DFT results

Compound	Space group	Case	Functional	Result	measured
Mg₄VO₅	I4/m	(001) facet, Mg₄VO₅ termination above Mg₄VO₅	r²SCAN+U	surface energy 1.15 J/m²	-
wurtzite gallium(III) phosphide	-	-	r2SCAN meta-GGA	mean linear thermal expansion (100 K) 1.4 ppm/K; mean linear thermal expansion (200 K) 4.1 ppm/K; mean linear thermal expansion (300 K) 5.3 ppm/K; mean linear thermal expansion (400 K) 5.8 ppm/K; mean linear thermal expansion (500 K) 6.0 ppm/K; mean linear thermal expansion (700 K) 6.3 ppm/K	GaP (zincblende, F-43m): linear thermal expansion coefficient = 5.3 10⁻⁶/K (single crystal, 300 K, n-type, 1-8e16 cm-3)